YScW<sub>2</sub>N<sub>6</sub> in No. 15, holes by HSE06 + spin-orbit coupling => Seebeck coefficient at 600 K and a carrier concentration of 1e+18 cm⁻³ 652 μV/K, Seebeck coefficient at 600 K and a carrier concentration of 1e+19 cm⁻³ 454 μV/K, Seebeck coefficient at 600 K and a carrier concentration of 1e+20 cm⁻³ 262 μV/K, Seebeck coefficient at 600 K and a carrier concentration of 1e+21 cm⁻³ 108 μV/K